- Cs2NaAmI6 [Fm-3m]: r2SCAN+rVV10 site moments (Am) 6.00 μB, site moments (I) -0.03 μB
- FeCo2PdN [P4/mmm]: DFT-r2SCAN site moments (Fe) 2.83 μB, site moments (Co) 1.66 μB, site moments (Pd) 0.33 μB, site moments (N) 0.09 μB
- TaV5Mn6 [Cmmm]: DFT-r2SCAN site moments (Ta) -0.71 μB
- Eu2SeAt2 [R-3m]: r2SCAN+rVV10 site moments (Eu) 6.88 μB, site moments (Se) -0.07 μB, site moments (At) -0.04 μB
- RbGaPaBr6 [P-31c]: r2SCAN+rVV10 site moments (Pa) 0.97 μB
- YZrZn4 [F-43m]: DFT-r2SCAN site moments (Y) 0.32 μB, site moments (Zr) 0.75 μB
- MnCr3O8 [Cmc21]: r2SCAN+U site moments (Mn) 2.72 μB
- antiperovskite Fe3RhN: DFT-r2SCAN site moments (Fe) 2.74 μB, site moments (Rh) 1.01 μB, site moments (N) 0.05 μB
- Ni3Pd3Se8 [R-3m]: DFT-r2SCAN site moments (Pd) 0.05 μB
- UCo2Zn20 [Fd-3m]: DFT-r2SCAN site moments (U) 2.34 μB, site moments (Co) -0.53 μB
- Ta6CrFe5 [Cmmm]: DFT-r2SCAN site moments (Cr) -0.12 μB
- Zn2CrN3 [Cmc21]: DFT-r2SCAN site moments (Cr) 0.94 μB
- CuCr2O7·2H2O [P21/c]: r2SCAN+U+rVV10 site moments (Cu) 0.75 μB
- TaMoSe2S2 [P-6m2]: r2SCAN+rVV10 site moments (Ta) 0.25 μB
- RuZn3 [I4/mmm]: DFT-r2SCAN site moments (Ru) 0.50 μB
- CsPuMo2O8 [P-3m1]: DFT-r2SCAN site moments (Pu) 4.32 μB